Simulation summary

orthorhombic V3O2F5 (Immm, no. 71) by r2SCAN+U → mean Bader charge (V) 2.03 e, mean Bader charge (O) -1.20 e, mean Bader charge (F) -0.74 e
Sc6Fe2Ge (Immm) by DFT-r2SCAN → mean Bader charge (Sc) 1.13 e, mean Bader charge (Fe) -2.19 e, mean Bader charge (Ge) -2.40 e
Gd2PtAl6Si4 (R-3m) by DFT-r2SCAN → mean Bader charge (Gd) 1.52 e, mean Bader charge (Pt) -4.41 e, mean Bader charge (Al) 1.89 e, mean Bader charge (Si) -2.49 e
monoclinic La6IrPd3 (P21/c, no. 14) by DFT-r2SCAN → mean Bader charge (La) 1.23 e, mean Bader charge (Ir) -2.09 e, mean Bader charge (Pd) -1.76 e
orthorhombic Cs2AgHgBr5 (Cmc21, no. 36) by r2SCAN+rVV10 → mean Bader charge (Cs) 0.84 e, mean Bader charge (Ag) 0.46 e, mean Bader charge (Hg) 0.77 e, mean Bader charge (Br) -0.58 e
SrGe(AsO4)2 (C2/m) by DFT-r2SCAN → mean Bader charge (Sr) 1.72 e, mean Bader charge (Ge) 2.64 e, mean Bader charge (As) 2.85 e, mean Bader charge (O) -1.26 e
trigonal K3USi2O8 (P-3m1, no. 164) by r2SCAN+U → mean Bader charge (K) 0.87 e, mean Bader charge (U) 2.96 e, mean Bader charge (Si) 3.30 e, mean Bader charge (O) -1.52 e
tetragonal BaZn2SnSi (I4mm, no. 107) by DFT-r2SCAN → mean Bader charge (Ba) 1.24 e, mean Bader charge (Zn) 0.02 e, mean Bader charge (Sn) -0.58 e, mean Bader charge (Si) -0.71 e
orthorhombic ordered LaGa0.5Al1.5 (Pmm2, no. 25) by DFT-r2SCAN → mean Bader charge (La) 1.41 e, mean Bader charge (Ga) -1.96 e, mean Bader charge (Al) -0.29 e
triclinic C5H4O2N4 (P-1, no. 2) by r2SCAN+rVV10 → mean Bader charge (C) 1.27 e, mean Bader charge (H) 0.35 e, mean Bader charge (O) -1.24 e, mean Bader charge (N) -1.32 e
triclinic CuC5N2H5I (P-1, no. 2) by r2SCAN+rVV10 → mean Bader charge (Cu) 0.47 e, mean Bader charge (C) 0.44 e, mean Bader charge (N) -1.30 e, mean Bader charge (H) 0.08 e, mean Bader charge (I) -0.45 e
orthorhombic Na2Fe(HPO3)2 (Pnma, no. 62) by r2SCAN+U → mean Bader charge (Na) 0.90 e, mean Bader charge (Fe) 1.55 e, mean Bader charge (H) -0.61 e, mean Bader charge (P) 3.67 e, mean Bader charge (O) -1.58 e
tetragonal Zr12AuAl3 (P4/mmm, no. 123) by DFT-r2SCAN → mean Bader charge (Zr) 0.51 e, mean Bader charge (Au) -2.27 e, mean Bader charge (Al) -1.27 e
Mg4PdPtSi2 (P-6m2) by DFT-r2SCAN → mean Bader charge (Mg) 1.56 e, mean Bader charge (Pd) -2.48 e, mean Bader charge (Pt) -3.11 e, mean Bader charge (Si) -0.32 e
hexagonal BaRh3Zn2 (P6/mmm, no. 191) by DFT-r2SCAN → mean Bader charge (Ba) 1.24 e, mean Bader charge (Rh) -0.58 e, mean Bader charge (Zn) 0.24 e
NaHgAlCl6 (C2) by r2SCAN+rVV10 → mean Bader charge (Na) 0.89 e, mean Bader charge (Hg) 0.88 e, mean Bader charge (Al) 2.46 e, mean Bader charge (Cl) -0.70 e
rhombohedral RbCeCo2Cl8 (R-3, no. 148) by r2SCAN+U+rVV10 → mean Bader charge (Rb) 0.90 e, mean Bader charge (Ce) 2.11 e, mean Bader charge (Co) 1.22 e, mean Bader charge (Cl) -0.68 e
hexagonal LaVGe3 (P63/mmc, no. 194) by DFT-r2SCAN → mean Bader charge (La) 1.52 e, mean Bader charge (V) 0.88 e, mean Bader charge (Ge) -0.80 e
orthorhombic Mg3In13 (Amm2, no. 38) by DFT-r2SCAN → mean Bader charge (Mg) 1.40 e, mean Bader charge (In) -0.32 e
trigonal K3Mg2NiF9 (P-3m1, no. 164) by r2SCAN+U → mean Bader charge (K) 0.89 e, mean Bader charge (Mg) 1.79 e, mean Bader charge (Ni) 1.50 e, mean Bader charge (F) -0.86 e
orthorhombic Sr2BeHfS5 (Cmc21, no. 36) by DFT-r2SCAN → mean Bader charge (Sr) 1.55 e, mean Bader charge (Be) 1.68 e, mean Bader charge (Hf) 2.28 e, mean Bader charge (S) -1.41 e
Ti6NbZn (P4/mmm) by DFT-r2SCAN → mean Bader charge (Ti) 0.54 e, mean Bader charge (Nb) -1.69 e, mean Bader charge (Zn) -1.57 e
orthorhombic thulium orthochromite by r2SCAN+U → mean Bader charge (Tm) 2.20 e, mean Bader charge (Cr) 1.85 e, mean Bader charge (O) -1.35 e
orthorhombic Li2AgCuS2 (Ibam, no. 72) by DFT-r2SCAN → mean Bader charge (Li) 0.88 e, mean Bader charge (Ag) 0.37 e, mean Bader charge (Cu) 0.38 e, mean Bader charge (S) -1.26 e